First-principles data

At the r²SCAN+rVV10 level, MoWSn2S8 in P3m1 shows a unit cell volume of 243.1 Å³ and a number of formula units Z of 1. At the r²SCAN level, WAlAuO6 in C2/m shows a unit cell volume (72 atoms) of 889.9 Å³. At the r²SCAN+rVV10 level, YTeH in P-6m2 shows a unit cell volume (3 atoms) of 58.25 Å³ and a volume per atom of 19.42 Å³. At the r²SCAN level, PbBO2F in P2_1 shows a unit cell volume of 145.4 Å³ and a number of formula units Z of 2. According to MACE-MPA-0 (machine-learned potential), NiMn2Fe in P4/mmm has a unit cell volume (Z = 1) of 45.44 Å³ and a volume per atom of 11.36 Å³. According to HSE, Sr6Si2O9Te in Fm-3m has a unit cell volume of 1326 Å³ and a number of formula units Z of 4. According to r²SCAN+rVV10, Sr2MgP2 in Ibam has a unit cell volume (Z = 4) of 526.8 Å³. At the GGA-PBE level, AlPdLi2 in F-43m shows a unit cell volume of 227.4 Å³ and a number of atoms in the cell of 16. According to GGA-PBE, Rh4YCa in F-43m has a unit cell volume (Z = 4) of 430.3 Å³. At the optB88-vdW level, Sn3Cr2Ge in Amm2 shows a unit cell volume (12 atoms) of 217.2 Å³ and a volume per atom of 18.10 Å³. According to r²SCAN+U, CoZn2K3F9 in P-3m1 has a unit cell volume (15 atoms) of 199.8 Å³. At the r²SCAN+rVV10 level, ReSb7Te16F48 in P1 shows a unit cell volume (72 atoms) of 1328 Å³ and a volume per atom of 18.45 Å³. According to GFN1-xTB (tight binding), MoNb3S7Se in P3m1 has a unit cell volume of 200.8 Å³ and a number of formula units Z of 1. According to r²SCAN+rVV10, BiAsSe3 in R3m has a unit cell volume (hexagonal axes) of 389.4 Å³, a number of atoms in the cell of 15 and a volume per atom of 25.96 Å³. At the GGA-PBEsol level, Bi3FeO7 in C222_1 (remark: not the ground state) shows a unit cell volume of 592.4 Å³ and a number of atoms in the cell of 44. According to r²SCAN+rVV10, Ta3PbS6 in P6_3/mcm has a unit cell volume (Z = 2) of 429.6 Å³. At the GGA-PBEsol level, WTaB2 in R-3m shows a unit cell volume (hexagonal axes, 12 atoms) of 136.1 Å³. At the PET-OMat-S (machine-learned potential) level, GaNiCe in P-62m shows a unit cell volume of 165.2 Å³ and a number of formula units Z of 3. At the WC level, PbSrNa2I6 in R3 shows a unit cell volume (hexagonal axes, 30 atoms) of 1231 Å³ and a volume per atom of 41.04 Å³. At the GGA-PBEsol level, Cs4Li3AgTi2Te8 in C2 shows a unit cell volume of 1266 Å³ and a number of formula units Z of 2. According to PBE+D3(BJ), Cd2ZnCl6 in C2/m has a unit cell volume of 429.3 Å³ and a number of formula units Z of 2. At the PET-OMAD-S (machine-learned potential) level, Ti2CaSrO6 in Imm2 shows a unit cell volume of 228.6 Å³ and a number of atoms in the cell of 20. At the GGA-PBEsol level, VTi2NbS8 in P2/m shows a unit cell volume of 212.3 Å³ and a number of formula units Z of 1. At the r²SCAN level, Li5Ca2Zr3N7 in R3m shows a unit cell volume (hexagonal axes) of 566.6 Å³ and a number of formula units Z of 3.